Calculated properties

- tetragonal AlNi$_2$Pd (P4/mmm): MACE-MPA-0 (machine-learned potential) lowest optical-branch frequency at the BZ center (negative for an imaginary mode) 137.0 cm⁻¹
- trigonal SnGeSiO$_6$ (P312): MACE-MPA-0+D3(BJ) (machine-learned potential) lowest optical-branch frequency at the BZ center (negative for an imaginary mode) 198.1 cm⁻¹
- Cu3Au-type InPt$_3$, [001] axis strained uniaxially by +1.2%: DFT (PBEsol) lowest optical-branch frequency at the BZ center (negative for an imaginary mode) 101.1 cm⁻¹
- tetragonal CuNi$_2$MnN (P4/mmm): r2SCAN meta-GGA (remark: not the ground state) lowest optical-branch frequency at the BZ center (negative for an imaginary mode) 133.8 cm⁻¹
- tetragonal Pd$_2$HfLa (P4/mmm): DFT (PBEsol) lowest optical-branch frequency at the BZ center (negative for an imaginary mode) 59.59 cm⁻¹
- cubic CuBC$_4$N$_4$ (P-43m), (001) biaxial strain, ε = -1.6%: r2SCAN meta-GGA lowest optical-branch frequency at the BZ center (negative for an imaginary mode) 79.36 cm⁻¹, mean electronic dielectric constant ε$_∞$ 3.133, static refractive index n(0) averaged over directions 1.770, signed birefringence (n$_ε$ − n$_ω$) 0.032
- BaSnF4 (P4/mmm): DFT (PBEsol) lowest optical-branch frequency at the BZ center (negative for an imaginary mode) -115.7 cm⁻¹, mean electronic dielectric constant ε$_∞$ 3.065, static refractive index n(0) averaged over directions 1.751, signed birefringence (n$_ε$ − n$_ω$) -0.037
- orthorhombic ordered Ga$_{0.5}$In$_{0.5}$As$_{0.5}$Sb$_{0.5}$ (Pmm2): DFT (PBEsol) (remark: metallic, and in good metals electrons carry most of the heat; the lattice part leaves out scattering by electrons, so may be too high) lowest optical-branch frequency at the BZ center (negative for an imaginary mode) 46.17 cm⁻¹, lattice thermal conductivity (κ$_{xx}$ + κ$_{yy}$ + κ$_{zz}$)/3 at 300 K 12.40 W/(m·K), Tr(κ$_L$)/3 at 300 K with zero isotopic mass variance 12.48 W/(m·K)